First-principles data

HSE06 run on Ir2CaBa3O9 [P-3m1, no. 164], neutral V_O (next to 1 Ir), 30-atom cell (remark: doubtful: the run may have ended in a false, metastable or unconverged electronic or spin state) finished: DOS near EF (about ±0.4 eV) = 0.102 states/eV per atom
r2SCAN+SOC run on PdScSi [P31m, no. 157], neutral V_Pd, 27-atom cell finished: DOS near EF (about ±0.4 eV) = 0.503 states/eV per atom
rev-vdW-DF2 run on CuPd3Ba8 [R-3m, no. 166], In_Pd, 1 in 6 finished: DOS near EF (about ±0.4 eV) = 0.886 states/eV per atom
BLYP run on La2Au3Zn4Ga [P-4m2], neutral Au-on-La antisite, 30-atom cell finished: DOS near EF (about ±0.4 eV) = 0.542 states/eV per atom
PBEsol run on U2CuAuSn2 [P-6m2], Ga substituting for Sn (next to 2 Au, 3 Cu and 6 U), 8.33% Ga finished: DOS near EF (about ±0.4 eV) = 1.470 states/eV per atom, spin polarization around the Fermi energy = 37.91 %, total spin magnetic moment of the cell = 30.74 μ_B, maximum local spin moment = 1.889 μ_B
rev-vdW-DF2 run on V2Pt3S4Se6 [P3m1], +1.5% biaxial strain in the (0001) plane finished: DOS near EF (about ±0.4 eV) = 0.503 states/eV per atom, spin polarization around the Fermi energy = 66.81 %, maximum local spin moment = 1.398 μ_B, E_strained − E_unstrained = 3.435 meV per atom, average in-plane stress (σxx + σyy)/2 (tensile > 0) = 1.762 GPa
v2-sregTM run on FeNb2 [I4/mmm, no. 139] finished: DOS near EF (about ±0.4 eV) = 0.868 states/eV per atom, spin polarization around the Fermi energy = 33.65 %, maximum local spin moment = 1.371 μ_B
r2SCAN run on Al4Ni2RhRu [P4/mmm, no. 123] finished: DOS near EF (about ±0.4 eV) = 0.422 states/eV per atom
HSE06 run on SnIn2Au2Sb [P-4m2, no. 115], Ge_Sb, 1 in 4 finished: DOS near EF (about ±0.4 eV) = 0.359 states/eV per atom
r2SCAN run on Pt2B [P63/mmc], Ru substituting for Pt, 1 in 16 finished: DOS near EF (about ±0.4 eV) = 0.484 states/eV per atom
HSE06 run on TaV2Rh3Ni6 [C2/m], +3% biaxial strain in the (100) plane finished: DOS near EF (about ±0.4 eV) = 0.495 states/eV per atom, E_strained − E_unstrained = 30.56 meV per atom, average in-plane stress (σxx + σyy)/2 (tensile > 0) = 12.77 GPa
EV93 run on PdScLiGe [P-43m, no. 215], -1.5% biaxial strain in the (111) plane, other dimensions held finished: DOS near EF (about ±0.4 eV) = 0.458 states/eV per atom
SOGGA run on 1T-PdSe2 [P-3m1], neutral Pd vacancy, 27-atom cell finished: DOS near EF (about ±0.4 eV) = 0.465 states/eV per atom
LDA run on SnRh2RuSc4 [R-3m, no. 166], neutral Sc_Ru, 32-atom cell finished: DOS near EF (about ±0.4 eV) = 0.707 states/eV per atom
r2SCAN run on WCr3Sb8 [P422, no. 89], -3.6% biaxial strain in the (110) plane, other dimensions held finished: DOS near EF (about ±0.4 eV) = 0.500 states/eV per atom, spin polarization around the Fermi energy = 23.26 %, maximum local spin moment = 3.413 μ_B, E_strained − E_unstrained = 35.39 meV per atom, average in-plane stress (σxx + σyy)/2 (tensile > 0) = -5.019 GPa
HSE06 run on Pd2LaBaSb2 [P-3m1, no. 164] (remark: doubtful) finished: DOS near EF (about ±0.4 eV) = 0.285 states/eV per atom
optB88-vdW run on ZrMoN2 [P312] finished: DOS near EF (about ±0.4 eV) = 0.343 states/eV per atom
r2SCAN run on Ga2Zn3Ge3N8 [Cmm2, no. 35], Cd_Ga (site 1 of 2), 1 in 4 finished: DOS near EF (about ±0.4 eV) = 0.099 states/eV per atom
HISS run on TiZr2HfC2N2 [C2/m, no. 12] finished: DOS near EF (about ±0.4 eV) = 0.242 states/eV per atom
PBEsol run on Ag (silver), Zr_Ag, 1 in 27 (remark: doubtful) finished: DOS near EF (about ±0.4 eV) = 0.388 states/eV per atom
WC run on Zn2AgCuTi8 [I4/mmm, no. 139] finished: DOS near EF (about ±0.4 eV) = 0.869 states/eV per atom
r2SCAN+SOC run on ZrMoHfCN2 [Cmcm, no. 63] finished: DOS near EF (about ±0.4 eV) = 0.532 states/eV per atom
r2SCAN run on Ca2Rh3Al [R-3m], neutral Rh-on-Al antisite, 24-atom cell finished: DOS near EF (about ±0.4 eV) = 0.634 states/eV per atom
r2SCAN run on Ti5NbC6 [P-3m1, no. 164], W_Ti (site 1 of 3), 1 in 20 finished: DOS near EF (about ±0.4 eV) = 0.239 states/eV per atom
PBEsol+SOC run on antiperovskite MgCo3C finished: DOS near EF (about ±0.4 eV) = 0.925 states/eV per atom, maximum local spin moment = 0.372 μ_B, largest single-atom μ_orb (magnitude) = 0.043 μ_B
PBEsol run on SnGa3Cu4La2 [P-4m2, no. 115], neutral Sn_Ga (4-fold site), 30-atom cell finished: DOS near EF (about ±0.4 eV) = 0.539 states/eV per atom
rMS-RPBEl run on ordered HfSi1.25Ge0.75 [Cm, no. 8] finished: DOS near EF (about ±0.4 eV) = 0.298 states/eV per atom
PBEsol+SOC run on Rh2USi2 [Fmmm, no. 69], +1.5% biaxial strain in the (110) plane finished: DOS near EF (about ±0.4 eV) = 1.328 states/eV per atom, maximum local spin moment = 1.383 μ_B, largest single-atom μ_orb (magnitude) = 2.149 μ_B [experiment: unstrained Rh2USi2 (ThCr2Si2 type, I4/mmm): ordered moment 2 μB (for U)]
HISS run on Cu13Pd2 [P-1, no. 2] finished: DOS near EF (about ±0.4 eV) = 0.232 states/eV per atom
PBEsol+SOC run on AlFe3Sc2 [P63/mmc, no. 194] finished: DOS near EF (about ±0.4 eV) = 0.925 states/eV per atom, maximum local spin moment = 1.381 μ_B, largest single-atom μ_orb (magnitude) = 0.044 μ_B
BLYP run on Au5InF8 [I-4], on the lattice of Ag5InF8 finished: DOS near EF (about ±0.4 eV) = 0.412 states/eV per atom
rVV10 run on TaW3S4Se4 [Imm2] finished: DOS near EF (about ±0.4 eV) = 0.308 states/eV per atom, isotropic shear modulus μ (Hill approximation) = 32.62 GPa, modulus of elasticity (Hill average) = 81.43 GPa, Voigt-Reuss-Hill Poisson ratio ν_VRH = 0.248